Simulation summary

With r²SCAN+rVV10, we obtain for NiRhBi4 (P21/c) a unit cell volume of 283.1 Å³ and a number of formula units Z of 2.
Calculations on SnPb₃CGe₃ (P3m1, No. 156) with DFT-HSE06 yield a cell volume V of 218.7 Å³ and a number of formula units Z of 1.
With r²SCAN+rVV10, we obtain for SrBiCuTe₃ (strontium bismuth copper telluride) (P2₁/m, No. 11) a volume of the unit cell of 377.6 Å³ and a number of formula units Z of 2.
Calculations on Ba₂Ca₂Sb₂O (I4/mmm, No. 139) with r²SCAN-L yield a cell volume V (14 atoms) of 422.1 Å³.
With r²SCAN+rVV10, we obtain for CsInSb (cesium indium antimonide) (C2/m, No. 12) a unit cell volume (12 atoms) of 448.8 Å³.
Calculations on TaN (tantalum nitride) (P6̄, No. 174) with DFT-r2SCAN yield a cell volume V (Z = 7) of 154.7 Å³.
With DFT-HSE06, we obtain for NaScPb₂O₆ (sodium scandium lead oxide) (R3, No. 146) a unit-cell volume (hexagonal axes, 30 atoms) of 395.9 Å³.
With DFT-r2SCAN, we obtain for In3BN2P2 (P-4m2) a unit cell volume of 134.2 Å³, a number of formula units Z of 1 and a volume per atom of 16.78 Å³.
With DFT-r2SCAN, we obtain for Ba4Sr5Mn8TiO27 (R-3m) a cell volume (hexagonal axes) of 1725 Å³ and a number of atoms in the cell of 135.
With DFT-r2SCAN, we obtain for TaNb₆Rh₂ intermetallic (C2/m, No. 12) a unit cell volume of 306.4 Å³ and a number of atoms in the cell of 18.
With PET-OMat-S (machine-learned potential), we obtain for HfTaN (hafnium tantalum nitride) (Pm, No. 6) a conventional cell volume (12 atoms) of 172.0 Å³.
With MEAM (force field), we obtain for alpha-TiPt a volume of the unit cell of 63.22 Å³ and a number of formula units Z of 2.
Calculations on YLuO₃ (yttrium lutetium oxide) (P3m1, No. 156) with DFT-PBEsol yield a conventional cell volume (5 atoms) of 63.56 Å³.
With DFT-PBEsol, we obtain for RbPO2F2 (Pnma) a unit-cell volume (Z = 4) of 418.3 Å³.
Calculations on Hg4Se2STe (Amm2) with DFT-PBEsol yield a volume of the conventional unit cell (16 atoms) of 469.0 Å³.
Calculations on antifluorite Li₂Te (Fm3̄m, No. 225) with DFT-PBE yield a unit-cell volume of 276.8 Å³ and a number of atoms in the cell of 12.